DFT results

| Formula | Space group | Functional | Energy above hull [meV/atom] | Cohesive energy [eV/atom] | Density [g/cm³] |
|---|---|---|---|---|---|
| Na2Si3P3 | C2/m | r2SCAN | 0.0 | 3.67 | 2.17 |
| RbLi2YCl6 | R-3 | r2SCAN+rVV10 | 34 | 4.02 | 2.34 |
| RbNa2BN2 | I4/mmm | r2SCAN | 0.0 | 3.76 | 3.00 |
| C7H7ClCuNO | P21/c | r2SCAN+rVV10 | 236 | 4.83 | 1.96 |